DFT results

[DFT-r2SCAN] Cu2Ga in I4/mmm: calculated energy gap = 0.00 eV
[DFT-PBE] beta-manganese(II) sulfide: theoretical density = 3.52 g/cm^3, energy above the convex hull of competing phases = 23 meV/atom, cohesive energy = 4.11 eV atom⁻¹ [experiment: density 3.27 g/cm³ (β, red, cubic); MnS (Fm-3m): cohesive energy 4.03 eV per atom]
[r2SCAN+U] H2NiO4Pt in Fdd2: net spin moment = 0.00 μ_B/atom
[CHGNet 0.3.0 (machine-learned potential)] FeSSeZn in Cm, +1.6% biaxial strain parallel to (001) (remark: doubtful): average volume per atom = 22.0 A^3/atom
[PET-OMat-S (machine-learned potential)] O3-NaO2Rh, -1.5% biaxial strain parallel to (0001): lattice thermal conductivity at 300 K, averaged over x, y and z = 32.65 W/(m K), κph(300 K) perpendicular to the c axis = 45.28 W/(m K), lattice thermal conductivity κL along c at 300 K = 7.381 W/(m K), directionally averaged lattice thermal conductivity at 300 K without isotope scattering = 32.69 W/(m K)
[DFT-r2SCAN] Ca6MgCd2 in Immm: theoretical density = 2.60 g/cm^3, energy above the convex hull of competing phases = 20 meV/atom, cohesive energy = 1.99 eV atom⁻¹, density of states at the Fermi energy = 0.97 per eV per atom
[DFT-PBE] Au3Li4 in I-43d: E_form = -0.43 eV atom⁻¹
[r2SCAN+rVV10] AuTe3Tl2Y in P21/m: net spin moment = 0.00 μ_B/atom
[PBE+U] Ni2BiPO6 in Cmcm: average volume per atom = 12.4 A^3/atom
[DFT-r2SCAN] CN3Ti3V in P4mm: E_form = -1.55 eV atom⁻¹
[r2SCAN ΔSCF with a full core hole] surface of HS–Si–O–Si(NH)–NH2 dimers: O 1s chemical shift = -0.63 eV, Si 2p core-level shift of the left atom = 1.61 eV
[DFT-r2SCAN] WTc2C3 in P-62m: shear modulus μ = 262 GPa, elastic modulus = 644 GPa
[WC] H6HgNa2Zn in Fm-3m: E_form = -0.04 eV atom⁻¹
[r2SCAN+U] MgO2V in R-3m: E_form = -2.59 eV atom⁻¹
[DFT-r2SCAN] CoGe2Ni in Pmn21: theoretical density = 8.36 g/cm^3, energy above the convex hull of competing phases = 6 meV/atom, cohesive energy = 4.46 eV atom⁻¹, density of states at the Fermi energy = 0.25 per eV per atom
[PET-OMAD-S (machine-learned potential)] NbAsP in Cm: B0 = 135 GPa